According to PET-OMat-S (machine-learned potential), In₄B₂As₃Sb₃ (No. 156) has a unit cell volume (Z = 1) of 327.1 Å³.

At the rev-vdW-DF2 level, ReCl₆ (No. 148) shows a cell volume (hexagonal axes) of 495.5 Å³ and a number of formula units Z of 3.

At the r²SCAN level, NaScS₂ (No. 160) shows a unit cell volume (hexagonal axes) of 245.1 Å³, a number of atoms in the cell of 12 and a volume per atom of 20.43 Å³.

According to PET-MAD-S 1.6 (machine-learned potential), YPb₂Ge₂ (No. 164) has a unit cell volume of 142.9 Å³ and a number of atoms in the cell of 5.